First-principles data

KMnHCl2 (#123); r²SCAN+rVV10; total spin moment per formula unit: 0.00 μB
YbIr4B (#191); DFT (r2SCAN); total spin moment per formula unit: 0.00 μB
NdTl2 (#74); DFT (PBE) (remark: 4f moments left out); total spin moment per formula unit: 0.00 μB
BaMnAs (P4/nmm); rev-vdW-DF2+SOC (remark: other calculations of this phase find no net moment); total spin moment per formula unit: 1.83 μB
TiAsTe (#71); DFT (r2SCAN); total spin moment per formula unit: 0.00 μB
La5Sn3 (#193); DFT (PBE); total spin moment per formula unit: 0.54 μB
NiMn3S4 (#42); r²SCAN+rVV10; total spin moment per formula unit: 3.00 μB
Ta2TiVO8 (#65); r²SCAN-L (remark: another spin order may be lower); total spin moment per formula unit: 2.97 μB
Y2FeS4 (#62); r²SCAN+rVV10; total spin moment per formula unit: 0.00 μB
VSn2S2Te2Se2 (#12); r²SCAN+D3(BJ) (remark: another spin order may be lower); total spin moment per formula unit: 1.47 μB
VFeCoGa (#129); DFT (r2SCAN) (remark: doubtful: the cells may be in different spin or electronic states, so their differences needn't come from the stated change; another spin order may be lower); total spin moment per formula unit: 1.85 μB
FeCoNi4 (#25); SOGGA (remark: another spin order may be lower); total spin moment per formula unit: 6.88 μB
Co2P2O7 (C2/m); rev-vdW-DF2+U (remark: other calculations of this phase find no net moment); total spin moment per formula unit: 5.99 μB
CsY30N30 (#12); r²SCAN+rVV10; total spin moment per formula unit: 0.00 μB
SrAg2 (#74); r²SCAN+rVV10; total spin moment per formula unit: 0.00 μB
Ba3VSe5 (I4/mcm); hybrid DFT (HSE06); total spin moment per formula unit: 1.00 μB
Be6MnFeCo2Zn6 (#121); DFT (PBE) (remark: another spin order may be lower); total spin moment per formula unit: 3.92 μB
ZnZrN2 (I41/amd); r²SCAN+rVV10; total spin moment per formula unit: 0.00 μB
Ce2FeZn6 (#225); DFT (r2SCAN); total spin moment per formula unit: 0.00 μB
Ti2Cu3Ga (#65); DFT (r2SCAN) (remark: another spin order may be lower); total spin moment per formula unit: 2.51 μB
NaC2N3 (#155); DFT (r2SCAN); total spin moment per formula unit: 0.00 μB
LiSrCu (#62); DFT (r2SCAN); total spin moment per formula unit: 0.00 μB
B20 MnSi (#198); PBEsol+SOC; total spin moment per formula unit: 0.99 μB
BaAl2Sb2 (P63/mmc); r²SCAN+rVV10; total spin moment per formula unit: 0.00 μB
ZrTe3 (#11); r²SCAN+rVV10; total spin moment per formula unit: 0.00 μB
VPtS4 (#10); RPBE (remark: another spin order may be lower); total spin moment per formula unit: 1.07 μB
RbAsSe2 (#12); hybrid DFT (HSE06); total spin moment per formula unit: 0.00 μB
InAlSe2S (#156); r²SCAN+rVV10; total spin moment per formula unit: 0.00 μB
Na6Bi2O (#15); r²SCAN+rVV10; total spin moment per formula unit: 0.00 μB
Li3MgNi3RuO8 (#3); hybrid DFT (HSE06); total spin moment per formula unit: 0.00 μB
InSiO3 (#162); hybrid DFT (HSE06); total spin moment per formula unit: 0.00 μB
LiTlO2 (Fd-3m); DFT (r2SCAN); total spin moment per formula unit: 0.00 μB